SrLa₅Se₆ (C2/m, monoclinic) | r2SCAN+rVV10 | product of resistivity and electron mean free path along the least favourable axis: 20.9 ×10⁻¹⁶ Ω m²
Ni₄RhPt (P4/mmm, tetragonal) | r2SCAN | product of resistivity and electron mean free path along the least favourable axis: 8.21 ×10⁻¹⁶ Ω m² | transport spin polarisation: 23 %
Pt₃ZnB (R3̄m, rhombohedral) | r2SCAN | product of resistivity and electron mean free path along the least favourable axis: 36.3 ×10⁻¹⁶ Ω m²
RhPd₅Au₆ (Immm, orthorhombic) | r2SCAN | product of resistivity and electron mean free path along the least favourable axis: 13.7 ×10⁻¹⁶ Ω m² | transport spin polarisation: 65 %